{"formula": "orthorhombic barium orthosilicate", "sg": "Pnma", "xc": "DFT-HSE06", "conventional cell volume (28 atoms) [Å³]": 448.6, "volume per atom [Å³]": 16.02}
{"formula": "Al3P2As", "sg": "Cm", "xc": "DFT-r2SCAN", "cell volume V [Å³]": 511.2, "number of formula units Z": 4}
{"formula": "Sc4Ag2ZnGa", "sg": "R-3m", "xc": "DFT-r2SCAN", "conventional cell volume (hexagonal axes, 24 atoms) [Å³]": 464.6}
{"formula": "SiZrCN", "sg": "R3m", "xc": "DFT-HSE06", "unit cell volume (hexagonal axes) [Å³]": 121.1, "number of atoms in the cell": 12}
{"formula": "Zn2GaAl3O8", "sg": "Cm", "xc": "MACE-MPA-0+D3(BJ) (machine-learned potential)", "volume of the unit cell [Å³]": 285.1, "number of atoms in the cell": 28, "volume per atom [Å³]": 10.18}
{"formula": "Ti5Rh3", "sg": "P4/mmm", "xc": "DFT-PBEsol", "volume of the conventional unit cell [Å³]": 118.3, "number of atoms in the cell": 8}
{"formula": "CdMg3S2Se2", "sg": "P3m1", "xc": "DFT-PBEsol", "volume of the conventional unit cell [Å³]": 198.6, "number of formula units Z": 1}
{"formula": "Sc2NbVO8", "sg": "Amm2", "xc": "DFT-r2SCAN", "volume of the conventional unit cell (Z = 2) [Å³]": 327.3}
{"formula": "GeSiO4", "sg": "C2/m", "xc": "DFT-PBEsol", "unit-cell volume [Å³]": 414.7, "number of atoms in the cell": 48}
{"formula": "Fr2AsOCl4F", "sg": "I4mm", "xc": "DFT-r2SCAN", "unit cell volume (Z = 2) [Å³]": 532.1}
{"formula": "SrNbP", "sg": "P4/nmm", "xc": "r2SCAN+rVV10", "unit cell volume [Å³]": 156.0, "number of atoms in the cell": 6, "volume per atom [Å³]": 26.00}
{"formula": "HfP2S8", "sg": "P-4n2", "xc": "r2SCAN+rVV10", "cell volume (Z = 4) [Å³]": 1103}
{"formula": "B2NP", "sg": "Pmn21", "xc": "DFT-PBEsol", "unit cell volume (Z = 2) [Å³]": 68.40}
{"formula": "C6H10Br2N2", "sg": "P21/c", "xc": "r2SCAN+rVV10", "unit-cell volume (80 atoms) [Å³]": 904.8}
{"formula": "Na5InF8", "sg": "I-4", "xc": "PBEsol+D3(BJ)", "unit cell volume (Z = 2) [Å³]": 319.0, "volume per atom [Å³]": 11.39}
{"formula": "In4AsNSb2", "sg": "Pm", "xc": "DFT-r2SCAN", "unit cell volume [Å³]": 221.3, "number of atoms in the cell": 8}
{"formula": "Sn4SeS5", "sg": "Pm", "xc": "rVV10", "unit cell volume [Å³]": 245.7, "number of atoms in the cell": 10}
{"formula": "Zr2TiSiO8", "sg": "I-4m2", "xc": "rigid-ion Morse (force field)", "unit cell volume (Z = 2) [Å³]": 279.3, "volume per atom [Å³]": 11.64}
{"formula": "Lu5Ge3", "sg": "P63/mcm", "xc": "r2SCAN0", "unit cell volume [Å³]": 367.8, "number of formula units Z": 2}
{"formula": "In(SeO3)Cl", "sg": "Pbca", "xc": "r2SCAN+rVV10", "volume of the conventional unit cell (48 atoms) [Å³]": 800.6, "volume per atom [Å³]": 16.68}
{"formula": "Mg3ScAlN4", "sg": "P63mc", "xc": "DFT-r2SCAN", "cell volume [Å³]": 204.8, "number of atoms in the cell": 18, "volume per atom [Å³]": 11.38}
{"formula": "Lu2OsAl3", "sg": "P63/mmc", "xc": "DFT-r2SCAN", "cell volume [Å³]": 218.2, "number of formula units Z": 2}
{"formula": "cadmium disulfate", "sg": "P-1", "xc": "DFT-PBEsol", "unit cell volume [Å³]": 313.6, "number of atoms in the cell": 20}
{"formula": "Ag2CuSn", "sg": "Pmm2", "xc": "PET-OMAD-S (machine-learned potential)", "volume of the conventional unit cell [Å³]": 134.0, "number of formula units Z": 2, "volume per atom [Å³]": 16.75}
{"formula": "ZrPt2Ni", "sg": "I4/mmm", "xc": "DFT-HSE06", "cell volume (8 atoms) [Å³]": 121.7}
{"formula": "NaCaB5O6(OH)6·5H2O", "sg": "P-1", "xc": "B3LYP", "unit-cell volume (80 atoms) [Å³]": 705.6}
{"formula": "YRh2", "sg": "Fd-3m", "xc": "r2SCAN+D4", "cell volume (Z = 8) [Å³]": 417.8, "volume per atom [Å³]": 17.41}
{"formula": "AgZnAl2", "sg": "R-3m", "xc": "DFT-r2SCAN", "unit cell volume (hexagonal axes, 12 atoms) [Å³]": 191.5}
{"formula": "Pb2H7NS", "sg": "Cc", "xc": "rVV10", "cell volume (44 atoms) [Å³]": 657.9}
{"formula": "CdHgSe2", "sg": "Pmn21", "xc": "DFT-PBE", "unit-cell volume [Å³]": 241.8, "number of formula units Z": 2}
{"formula": "Sr2TeOF6", "sg": "Cc", "xc": "DFT-r2SCAN", "cell volume (40 atoms) [Å³]": 635.6}
{"formula": "NbBO4", "sg": "I-4", "xc": "DFT-r2SCAN", "unit-cell volume (12 atoms) [Å³]": 212.3}